DFT results

With PBEsol+D3(BJ), we obtain for SrGa2 in P6/mmm (uniaxial [1-100] strain of +1.5%) (remark: without LO-TO splitting) a highest phonon wavenumber at q = 0 (without LO–TO splitting) of 234 cm⁻¹. With r²SCAN, we obtain for LuAl2N3 in Imm2 (remark: without LO-TO splitting) a highest phonon wavenumber at q = 0 (without LO–TO splitting) of 702 cm⁻¹. Calculations on Mg5OTe4 in I-4m2 with GGA-PBEsol (remark: without LO-TO splitting) yield a highest phonon wavenumber at q = 0 (without LO–TO splitting) of 372 cm⁻¹. With PET-OMat-S (machine-learned potential), we obtain for IrPtNiSi3 in R3m (remark: without LO-TO splitting) a highest phonon wavenumber at q = 0 (without LO–TO splitting) of 407 cm⁻¹. With PET-OMAD-S (machine-learned potential), we obtain for Sc6PtS2 in P-62m (remark: without LO-TO splitting) a highest phonon wavenumber at q = 0 (without LO–TO splitting) of 293 cm⁻¹. With r2SCAN+U, we obtain for eveite Mn2(AsO4)(OH) (remark: without LO-TO splitting) a highest phonon wavenumber at q = 0 (without LO–TO splitting) of 3753 cm⁻¹. Calculations on MgTaIrZn in F-43m with optPBE-vdW (remark: without LO-TO splitting) yield a highest phonon wavenumber at q = 0 (without LO–TO splitting) of 294 cm⁻¹. With GGA-PBEsol, we obtain for GaZrCN in R3m (remark: without LO-TO splitting) a highest phonon wavenumber at q = 0 (without LO–TO splitting) of 567 cm⁻¹.